Computed values

F8 Ga2 Ti1 (C2/m, No. 12)
functional: HSE06
volume of the unit cell: 300.4 Å³
number of atoms in the cell: 22
volume per atom: 13.66 Å³

Ni1 Ti8 Zn3 (P4/mmm, No. 123)
functional: r2SCAN+rVV10
unit cell volume (Z = 1): 186.2 Å³
volume per atom: 15.52 Å³

Ga3 Ni1 Sr1 (I4mm, No. 107)
functional: PBEsol
cell volume V: 187.6 Å³
number of formula units Z: 2

Cd1 Ge2 Mg1 O4 (Pmm2, No. 25)
functional: rev-vdW-DF2
volume of the conventional unit cell: 118.4 Å³
number of formula units Z: 1

Ni4 Sc1 Si3 (Pmmn, No. 59)
functional: r2SCAN
volume of the conventional unit cell: 197.6 Å³
number of formula units Z: 2

Ge1 S4 Sb1 Sc1 (I-4m2, No. 119)
functional: PBE
conventional cell volume: 310.6 Å³
number of formula units Z: 2

Be1 Ca1 N3 V1 (P21/c, No. 14)
functional: r2SCAN
volume of the conventional unit cell (24 atoms): 269.0 Å³
volume per atom: 11.21 Å³

SrPdIn (Pbcm)
functional: r2SCAN
volume of the unit cell (12 atoms): 307.8 Å³

Li5Ni5Sn2O12 (C2)
functional: r2SCAN+U
volume of the unit cell (48 atoms): 446.9 Å³

InGaN2 (R-3m)
functional: LDA
unit-cell volume (hexagonal axes, 12 atoms): 128.5 Å³
volume per atom: 10.70 Å³

Ag3 Au1 S2 (R32, No. 155)
functional: MACE-MPA-0 (machine-learned potential)
cell volume (hexagonal axes, 18 atoms): 450.4 Å³

Al1 As4 Ga1 In2 (P-42m, No. 111)
functional: PBE+D3(BJ)
cell volume: 207.9 Å³
number of atoms in the cell: 8
volume per atom: 25.98 Å³

Fe1 Sb2 (Pnnm, No. 58)
functional: PET-OMat-S (machine-learned potential)
unit cell volume: 122.6 Å³
number of atoms in the cell: 6

Zr4Ni8AlGaSb2 (C2/m)
functional: PBEsol
unit-cell volume: 476.5 Å³
number of atoms in the cell: 32

Ru2 Sn1 U2 (P4/mbm, No. 127)
functional: r2SCAN
volume of the conventional unit cell: 202.0 Å³
number of atoms in the cell: 10
volume per atom: 20.20 Å³

Al2 O4 Pb1 (Ama2, No. 40)
functional: r2SCAN
unit-cell volume: 398.2 Å³
number of atoms in the cell: 28

C4 Hf2 Sn1 Ti1 (P3m1, No. 156)
functional: rSCAN
conventional cell volume (8 atoms): 120.5 Å³

Ba1 Ce1 Fe2 O6 (P4/mmm, No. 123)
functional: SevenNet-l3i5 (machine-learned potential)
volume of the unit cell: 124.9 Å³
number of atoms in the cell: 10
volume per atom: 12.49 Å³

Ni1 Pd2 Sn4 (P1, No. 1)
functional: MACE-MPA-0 (machine-learned potential)
unit cell volume: 142.2 Å³
number of atoms in the cell: 7
volume per atom: 20.31 Å³

In2 Pd9 Ta1 (I4/mmm, No. 139)
functional: r2SCAN
cell volume: 752.7 Å³
number of formula units Z: 4

S2 Ta3 (Aem2, No. 39)
functional: r2SCAN
volume of the unit cell: 733.2 Å³
number of atoms in the cell: 40

KSCN (Cm)
functional: r2SCAN
unit cell volume: 197.4 Å³
number of atoms in the cell: 8
volume per atom: 24.68 Å³

cubic InN
functional: PBE
cell volume: 128.1 Å³
number of formula units Z: 4

Ge2 Pb1 Se4 Sn1 (P4/mmm, No. 123)
functional: LDA
conventional cell volume: 192.8 Å³
number of formula units Z: 1
volume per atom: 24.10 Å³